{"compound": "Pb1 Sb2 Te4", "space_group": "R-3m, no. 166", "method": "phonons at Γ and the response to a field (r²SCAN+rVV10)", "total (electronic + ionic) dielectric constant passed to AMSET": 156.3, "effective polar phonon frequency in energy units [meV]": 17}
{"compound": "Gd5Y11O24", "space_group": "P1", "system": "(001) surface, ending in YO2 over Y2O2, from the bulk band edges", "method": "HSE", "surface ionization potential [eV]": 5.90}
{"compound": "Cd1 Na2 Se2", "space_group": "P3m1, no. 156", "method": "r²SCAN+rVV10", "m* of holes parallel to the (001) plane [m₀]": 1.9, "effective mass of holes in the c direction [m₀]": 0.50}
{"compound": "Cu3TaTe4", "space_group": "P-43m", "system": "interstitial Cu", "method": "r²SCAN+rVV10 with HSE06 band edges", "(1+/0) donor level above the valence band [eV]": 1.33, "(1+/0) donor level below the conduction band [eV]": 0.38}
{"compound": "In4Sn3O12", "space_group": "P1", "system": "Mg on In's site, site 1a at 0.53 0.29 0.18", "method": "r²SCAN with HSE06 band edges", "unpaired electron number in the q = +2 state": 1, "unpaired electron number in the q = +1 state": 0.00, "unpaired electron number in the q = 0 state": 1, "unpaired electron number in the q = -1 state": 0.00}
{"compound": "C1 Ge2 Si2 Sn1", "space_group": "Cm, no. 8", "method": "GGA-PBEsol", "theoretical band gap [eV]": 0.00}
{"compound": "Ba1 Co1 O5 Pu1", "space_group": "C2/c, no. 15", "method": "r²SCAN+U", "Co magnetic moment [μ_B]": 2.44, "Pu magnetic moment [μ_B]": 2.16}
{"compound": "InP (indium phosphide)", "space_group": "P42/mnm, no. 136", "method": "r²SCAN+rVV10 shifted to the HSE06 gap", "static refractive index n(0)": 2.93, "electronic part of the relative permittivity (ε_el)": 8.59, "refractive index at 589 nm": 3.31, "long-wavelength birefringence": 0.022, "birefringence Δn at 589 nm": 0.044, "photon energy at which the direct absorption coefficient reaches 1 μm⁻¹ [eV]": 1.61, "expt.": "InP (F-43m): refractive index 3.1 (approximate), electronic permittivity 9.6 (300 K)"}